DFT results

Calculations on PrOI (space group P4/nmm) with r2SCAN+rVV10 and r2SCAN yield an average LO phonon energy of 34 meV. With DFT-r2SCAN, we obtain for Zr3La4O12 (space group P1) an average LO phonon energy of 66 meV. With DFT-r2SCAN, we obtain for Tb2O2Te (space group I4/mmm) an average LO phonon energy of 32 meV. Calculations on Cu2C5NH4SBr (space group Pc) with DFT-r2SCAN yield an average LO phonon energy of 18 meV. With r2SCAN+rVV10 and r2SCAN, we obtain for CuGaGeTe4 (space group I-4) an average LO phonon energy of 20 meV. Calculations on Cs3BP2 (space group C2/c) with r2SCAN+rVV10 and r2SCAN yield an average LO phonon energy of 20 meV. With r2SCAN+rVV10 and r2SCAN, we obtain for AgYBaSe2S (space group Cmcm) an average LO phonon energy of 26 meV.